Calculated properties

FeMgIn₃ (Pm3̄m)
functional: r²SCAN
remark: not the ground state; doubtful
electronic DOS in a window of about ±0.2 eV centered on the Fermi energy: 0.556 states/eV per atom

Nb₆WPt (I4/mmm)
functional: r²SCAN
electronic DOS in a window of about ±0.2 eV centered on the Fermi energy: 0.721 states/eV per atom

BaIr₂Tl₅ (Immm)
functional: r²SCAN
electronic DOS in a window of about ±0.2 eV centered on the Fermi energy: 0.471 states/eV per atom

MnZnGe (P4/nmm)
functional: r²SCAN+SOC
remark: not the ground state
electronic DOS in a window of about ±0.2 eV centered on the Fermi energy: 0.414 states/eV per atom
highest spin magnetic moment among all atomic sites: 3.425 μB
maximum absolute m_orb over all atomic sites: 0.010 μB

TiTa₂Ru₄Al (P4/mmm)
functional: HSEsol
electronic DOS in a window of about ±0.2 eV centered on the Fermi energy: 0.315 states/eV per atom

NdCo₂B₂ (I4/mmm), (100) slab, 3.5 Å slab
functional: rMS-RPBEl
electronic DOS in a window of about ±0.2 eV centered on the Fermi energy: 3.351 states/eV per atom
near-E_F spin polarization: 78.36 %
highest spin magnetic moment among all atomic sites: 3.033 μB

InGa₃NAs₃ (Pm), biaxially strained by +1% in the (010) plane
functional: DFT-LDA
electronic DOS in a window of about ±0.2 eV centered on the Fermi energy: 0.071 states/eV per atom
strain-induced change in total energy: 2.245 meV per atom
avg. in-plane stress (+ = tension): 1.704 GPa

MnTi2S4 (C2/m), at 2 GPa
functional: GGA-PBEsol
electronic DOS in a window of about ±0.2 eV centered on the Fermi energy: 0.639 states/eV per atom
near-E_F spin polarization: -45.26 %
highest spin magnetic moment among all atomic sites: 2.631 μB

HfRu₂Sn (Fm3̄m), in the unit cell of TiRu₂Sn
functional: GGA-PBEsol
electronic DOS in a window of about ±0.2 eV centered on the Fermi energy: 0.095 states/eV per atom

1T-PtSe₂ (P3̄m1)
functional: SCAN
electronic DOS in a window of about ±0.2 eV centered on the Fermi energy: 0.108 states/eV per atom

Ti₃S₂Se₄ (P3̄m1)
functional: optB88-vdW
electronic DOS in a window of about ±0.2 eV centered on the Fermi energy: 0.258 states/eV per atom

Mg₄NiTl (I422)
functional: r²SCAN
electronic DOS in a window of about ±0.2 eV centered on the Fermi energy: 0.373 states/eV per atom

Mg3Gd2Ni2 (Cmmm), (110) surface, 7.6 Å film
functional: HISS
electronic DOS in a window of about ±0.2 eV centered on the Fermi energy: 0.467 states/eV per atom
near-E_F spin polarization: 23.41 %
highest spin magnetic moment among all atomic sites: 7.211 μB

Hf₂TaS₅Te (P3m1)
functional: rVV10
electronic DOS in a window of about ±0.2 eV centered on the Fermi energy: 0.386 states/eV per atom

BaMgAg2Zn (Imm2)
functional: optB88-vdW
electronic DOS in a window of about ±0.2 eV centered on the Fermi energy: 0.474 states/eV per atom

Ga₅N₂Sb₃ (R3m)
functional: vdW-DF-cx
electronic DOS in a window of about ±0.2 eV centered on the Fermi energy: 0.170 states/eV per atom